DFT results

Sr2Ag4Al3 [Fmmm] by DFT-r2SCAN (remark: elastically unstable) → elastic constant C44 29.2 GPa, elastic constant C55 -33.7 GPa, elastic constant C66 33.8 GPa
Ta3W [Immm] by DFT-r2SCAN → elastic constant C11 344 GPa, elastic constant C12 176 GPa, elastic constant C13 161 GPa, elastic constant C22 327 GPa, elastic constant C23 170 GPa, elastic constant C33 353 GPa
Cs6InAs3 [P21/m] by r2SCAN+rVV10 → elastic constant C44 8.6 GPa, elastic constant C55 13.6 GPa, elastic constant C66 7.3 GPa, elastic constant C15 -1.6 GPa, elastic constant C25 1.1 GPa, elastic constant C35 0.1 GPa
CaGa2Cl8 [C2/m] by r2SCAN+rVV10 → elastic constant C46 -1.1 GPa
Zr2PdGa3 [Cm] by DFT-r2SCAN → elastic constant C11 218 GPa, elastic constant C12 102 GPa, elastic constant C13 68.0 GPa, elastic constant C22 194 GPa, elastic constant C23 112 GPa, elastic constant C33 213 GPa
Y3ZnAl2 [P4/mmm] by DFT-r2SCAN → elastic constant C11 98.0 GPa, elastic constant C12 45.9 GPa, elastic constant C13 53.7 GPa, elastic constant C33 92.0 GPa, elastic constant C44 66.6 GPa, elastic constant C66 65.8 GPa
EuAg2Si2 [I4/mmm] by DFT-r2SCAN → elastic constant C11 147 GPa, elastic constant C12 36.9 GPa, elastic constant C13 61.9 GPa, elastic constant C33 156 GPa, elastic constant C44 60.0 GPa, elastic constant C66 42.3 GPa
C7H11NO8Sr [P-1] by r2SCAN+rVV10 → elastic constant C44 6.8 GPa, elastic constant C55 33.2 GPa, elastic constant C66 14.2 GPa, elastic constant C14 2.1 GPa, elastic constant C15 -3.5 GPa, elastic constant C16 12.1 GPa
Ta6NbMo [Cmmm] by DFT-r2SCAN → elastic constant C11 286 GPa, elastic constant C12 162 GPa, elastic constant C13 165 GPa, elastic constant C22 286 GPa, elastic constant C23 171 GPa, elastic constant C33 281 GPa
Mg2HfFeRh4 [P4/mmm] by DFT-r2SCAN → elastic constant C11 286 GPa, elastic constant C12 108 GPa, elastic constant C13 117 GPa, elastic constant C33 282 GPa, elastic constant C44 92.0 GPa, elastic constant C66 81.4 GPa
La5Al4 [C2/m] by DFT-r2SCAN → elastic constant C44 36.0 GPa, elastic constant C55 21.5 GPa, elastic constant C66 32.1 GPa, elastic constant C15 19.7 GPa, elastic constant C25 -0.7 GPa, elastic constant C35 13.4 GPa
Hf5P6 [C2/m] by DFT-r2SCAN → elastic constant C44 100 GPa, elastic constant C55 102 GPa, elastic constant C66 79.1 GPa, elastic constant C15 -32.2 GPa, elastic constant C25 28.3 GPa, elastic constant C35 -1.7 GPa
Zr2B3 [Cmcm] by DFT-r2SCAN → elastic constant C11 401 GPa, elastic constant C12 119 GPa, elastic constant C13 90.3 GPa, elastic constant C22 412 GPa, elastic constant C23 72.7 GPa, elastic constant C33 497 GPa
AgMg2AlTe4 [I-42m] by r2SCAN+rVV10 → elastic constant C11 55.7 GPa, elastic constant C12 37.2 GPa, elastic constant C13 37.6 GPa, elastic constant C33 54.0 GPa, elastic constant C44 19.8 GPa, elastic constant C66 20.7 GPa
calcium tantalum oxynitride [Pmc21] by DFT-r2SCAN → elastic constant C44 82.0 GPa, elastic constant C55 116 GPa, elastic constant C66 104 GPa
orthorhombic Y2TiO5 by DFT-r2SCAN → elastic constant C11 214 GPa, elastic constant C12 93.5 GPa, elastic constant C13 99.5 GPa, elastic constant C22 255 GPa, elastic constant C23 121 GPa, elastic constant C33 240 GPa